DFT results

Calculations on the (11$\bar{2}$0) face of CoRaO$_{6}$At in P312, No. 149 (t$_{film}$ = 5.2 Å) with DFT-HSE06 yield a calculated smallest direct gap of 2.529 eV.
Calculations on AlScGa$_{4}$Y$_{2}$N$_{8}$ in Amm2, No. 38 with DD-r²SCANH yield a calculated smallest direct gap of 3.378 eV and a median energy of the optical transitions of 7.678 eV.
With DFT-HSE06, we obtain for ZnCd$_{2}$MgTe$_{4}$ in R3m, No. 160 a calculated smallest direct gap of 1.743 eV and a hole mass (harmonic mean over directions) of 0.299 m_e.